DFT results

compound & method & unit-cell volume [Å³] & number of atoms in the cell & volume per atom [Å³] \\
\hline
scheelite-type silver pertechnetate & r²SCAN+rVV10 & 314.9 & 24 & 13.12 \\